First-principles data

Compound & Symmetry & Method & Result \\
\hline
monoclinic La$_{5}$N$_{5}$Y & C2/m & r2SCAN & unit cell volume (Z = 2) 425.7 Å³ \\
Sr2BiPuO6 & C2/m & r2SCAN & unit cell volume (Z = 2) 318.2 Å³ \\
Ba2TiVS6 & P-3m1 & r2SCAN & unit cell volume (10 atoms) 226.5 Å³; volume per atom 22.65 Å³ \\
tetragonal AuInNi$_{2}$ & P4/mmm & PET-OMat-S (machine-learned potential) & unit cell volume (4 atoms) 59.41 Å³; volume per atom 14.85 Å³ \\
orthorhombic AuLaO$_{2}$ & Immm & r2SCAN & unit cell volume 299.5 Å³; number of formula units Z 4; volume per atom 18.72 Å³ \\
Cu2CdPb & Fm-3m & PET-OMat-S (machine-learned potential) & unit cell volume 298.5 Å³; number of atoms in the cell 16; volume per atom 18.66 Å³ \\
cubic AgPdRhZn & F-43m & r2SCAN & unit cell volume 236.8 Å³; number of formula units Z 4 \\
hexagonal Be$_{7}$O$_{6}$S & P6$_{3}$ & r²SCAN+rVV10 & unit cell volume (Z = 2) 217.8 Å³ \\